{"compound": "ordered Mg₀.₇₅Cd₀.₂₅S", "space_group": "Pmn2₁", "system": "temperature: 300", "method": "HSE06 hybrid DFT", "lattice thermal conductivity along c at 300 K by the Boltzmann equation in HSE06 [W/(m K)]": 9.67}
{"compound": "ordered Ge₂.₅Si₃.₅As", "space_group": "P3m1", "system": "temperature: 300", "method": "HSE06+D3", "lattice thermal conductivity along c at 300 K by the Boltzmann equation in HSE06 [W/(m K)]": 7.61}